First-principles data

| crystal | space group | functional | result |
|---|---|---|---|
| RhRu7 | Cmm2, No. 35 | TM | unit cell volume (16 atoms) 216.6 Å³; volume per atom 13.54 Å³ |
| C5H3Cl2HgI2Bi | C2/c, No. 15 | r2SCAN+D3(BJ) | unit cell volume (112 atoms) 2466 Å³; volume per atom 22.02 Å³ |